Computed values

Ti6RuZn5 [Cmmm] was studied in r2SCAN, where its mean Bader charge (Ti) equals 1.19 e, its mean Bader charge (Ru) equals -2.02 e and its mean Bader charge (Zn) equals -1.02 e.